Simulation summary

HfAsTe in Immm | HSE06, intrinsic part, bands filled at 300 K | spin-Hall conductivity (SHC) at the HSE06 level -223 ħ/e S/cm | SHC for spin along the spin-current direction (HSE06) 304 ħ/e S/cm